Within PBEsol+DMFT, CrRh3Pt2 (space group Cm) is found to have a linear specific heat coefficient γ of 23.520 mJ/(mol K²). Ir₂RhCo (space group Cm, No. 8) was studied in r2SCAN, where its E above hull equals 27 meV atom⁻¹, its cohesion energy equals 6.10 eV/atom, its D(E_F) equals 0.89 per eV per atom, its band value of the electronic specific heat coefficient equals 8.36 mJ/(mol K²), its crystal density equals 16.94 g/cc and its formation enthalpy with spin-orbit coupling equals -0.002 eV/atom. Sc₄Sb₃ (space group C2/m, No. 12) was studied in r2SCAN, where its E above hull equals 11 meV atom⁻¹, its cohesion energy equals 4.42 eV/atom, its D(E_F) equals 0.60 per eV per atom, its band value of the electronic specific heat coefficient equals 9.94 mJ/(mol K²), its crystal density equals 5.17 g/cc and its formation enthalpy with spin-orbit coupling equals -1.025 eV/atom. Within r2SCAN, ordered Hf₂Sn₀.₅Ge₀.₅ (space group P4/mcc, No. 124) is found to have an E above hull of 52 meV atom⁻¹, a cohesion energy of 5.95 eV/atom, a D(E_F) of 0.36 per eV per atom, a band value of the electronic specific heat coefficient of 2.55 mJ/(mol K²), a crystal density of 12.14 g/cc and a formation enthalpy with spin-orbit coupling of -0.518 eV/atom. Within r2SCAN, InCu₂Er₂ (space group P4/mbm, No. 127) is found to have an E above hull of 0.0 meV atom⁻¹, a D(E_F) of 0.76 per eV per atom, a band value of the electronic specific heat coefficient of 8.95 mJ/(mol K²) and a crystal density of 9.45 g/cc. Within r2SCAN, AlCo₄Fe (space group C2/m, No. 12) is found to have an E above hull of 58 meV atom⁻¹, a cohesion energy of 4.73 eV/atom, a D(E_F) of 0.73 per eV per atom, a band value of the electronic specific heat coefficient of 10.38 mJ/(mol K²) and a crystal density of 7.72 g/cc. Sc₄Sb₃Te (space group Cmmm, No. 65) was studied in r2SCAN+rVV10, quasi-harmonic to first order, at constant pressure, with the electrons' part, if any, where its r2SCAN-calculated heat capacity Cp at 300 K equals 195.2 J/(mol K). Within PET-OMAD-S (machine-learned potential), SiO₂ (space group C222₁, No. 20) (at 6 GPa) is found to have a lowest optical phonon frequency at Γ (imaginary shown as negative) of 55.20 cm⁻¹, an α_V/3 (300 K) of 2.686 10⁻⁶/K, a Grüneisen parameter at 300 K of 0.189, a C_p at 300 K of 44.46 J/(mol K) and a third-law entropy at 298.15 K of 43.62 J/(mol K). Experiment gives SiO2 (amorphous, fused silica) at ambient pressure a linear thermal expansion coefficient of 0.55 10⁻⁶/K (mean). Experiment gives SiO2 (quartz, P3121) at ambient pressure a Grüneisen parameter of 0.667 and a standard entropy of 41.84 J/(mol K) (298.15 K). Experiment gives SiO2 (α-tridymite) at ambient pressure a heat capacity of 44.6 J/(mol K). Within r2SCAN, NiZrSc₄ (space group P4/mmm, No. 123) is found to have an E above hull of 70 meV atom⁻¹, a cohesion energy of 4.52 eV/atom, a D(E_F) of 1.15 per eV per atom, a band value of the electronic specific heat coefficient of 16.26 mJ/(mol K²) and a crystal density of 4.20 g/cc. A film with its surfaces parallel to the (0001) planes of NiLi₂O₂ (~10 Å thick, outermost Li replaced by Ag) was studied in PBEsol+DMFT, where its linear specific heat coefficient γ equals 14.840 mJ/(mol K²). Within r2SCAN, PtEu₂BaO₅ (space group P4̄b2, No. 117) is found to have an E above hull of 0.0 meV atom⁻¹, a cohesion energy of 5.50 eV/atom, a D(E_F) of 0.55 per eV per atom, a band value of the electronic specific heat coefficient of 11.79 mJ/(mol K²), a crystal density of 8.98 g/cc and a formation enthalpy with spin-orbit coupling of -2.595 eV/atom. Within r2SCAN, Li4Pd3 (space group I4/mmm) is found to have an E above hull of 21 meV atom⁻¹, a cohesion energy of 3.02 eV/atom, a D(E_F) of 0.22 per eV per atom, a band value of the electronic specific heat coefficient of 3.71 mJ/(mol K²) and a crystal density of 6.14 g/cc. RhNiW (space group Amm2, No. 38) (periodic 1/1 multilayer) was studied in PBEsol+DMFT, where its linear specific heat coefficient γ equals 6.003 mJ/(mol K²). 3R-Nb₂CS₂ was studied in r2SCAN+rVV10, where its molar heat capacity at constant volume at 50 K equals 13.0 J/(mol K), its molar heat capacity at constant volume at 100 K equals 45.0 J/(mol K), its molar heat capacity at constant volume at 200 K equals 85.0 J/(mol K), its molar heat capacity at constant volume at 298 K equals 102.5 J/(mol K), its molar heat capacity at constant volume at 600 K equals 118.0 J/(mol K) and its molar heat capacity at constant volume at 1000 K equals 122.5 J/(mol K). Ga₃Dy (space group P6₃/mmc, No. 194) was studied in r2SCAN, where its E above hull equals 6 meV atom⁻¹, its D(E_F) equals 0.21 per eV per atom, its band value of the electronic specific heat coefficient equals 2.00 mJ/(mol K²) and its crystal density equals 8.17 g/cc. Within r2SCAN+rVV10, GaNi₅Te₂ (space group I4/mmm, No. 139) is found to have an E above hull of 0.0 meV atom⁻¹, a cohesion energy of 4.35 eV/atom, a D(E_F) of 0.36 per eV per atom, a band value of the electronic specific heat coefficient of 6.72 mJ/(mol K²), a crystal density of 7.96 g/cc and a formation enthalpy with spin-orbit coupling of -0.276 eV/atom. Within r2SCAN, RuAgF₆ (space group R3̄, No. 148) is found to have a molar heat capacity at constant volume at 50 K of 53.6 J/(mol K), a molar heat capacity at constant volume at 100 K of 95.2 J/(mol K), a molar heat capacity at constant volume at 200 K of 142.4 J/(mol K), a molar heat capacity at constant volume at 298 K of 165.6 J/(mol K), a molar heat capacity at constant volume at 600 K of 189.6 J/(mol K) and a molar heat capacity at constant volume at 1000 K of 196.0 J/(mol K). Within r2SCAN+rVV10, SnHgCu₂Te₂Se₂ (space group Fmm2, No. 42) is found to have an E above hull of 32 meV atom⁻¹, a cohesion energy of 3.09 eV/atom, a D(E_F) of 0.04 per eV per atom, a band value of the electronic specific heat coefficient of 0.80 mJ/(mol K²), a crystal density of 6.61 g/cc and a formation enthalpy with spin-orbit coupling of -0.226 eV/atom. Within r2SCAN, Rh2ZnAl (space group Pmma) is found to have an E above hull of 6 meV atom⁻¹, a cohesion energy of 4.85 eV/atom, a D(E_F) of 0.28 per eV per atom, a band value of the electronic specific heat coefficient of 2.64 mJ/(mol K²) and a crystal density of 9.37 g/cc. Within PBEsol+DMFT, VCrIr3Co3 (space group P-6m2) is found to have a linear specific heat coefficient γ of 30.056 mJ/(mol K²). PdBaAs (space group P-6m2) was studied in PBEsol, where its third-law entropy at 298.15 K equals 132.30 J/(mol K). Within r2SCAN, Ag-doped Pt₃Sn (Ag on 4/15 Pt sites) (remark: it fails the test of stability) is found to have a relative volume of formation of -10.7 %, an enthalpy of formation of -0.304 eV/atom and a ΔE vs. competing phases of 0.085 eV/atom. Zn₂V₅Hf₃ (space group Amm2, No. 38) was studied in PBEsol+DMFT, where its linear specific heat coefficient γ equals 53.68 mJ/(mol K²). Within r2SCAN, YSc2ZrN4 (space group R3m) is found to have an E above hull of 38 meV atom⁻¹, a cohesion energy of 6.69 eV/atom, a D(E_F) of 0.15 per eV per atom, a band value of the electronic specific heat coefficient of 2.80 mJ/(mol K²) and a crystal density of 5.50 g/cc.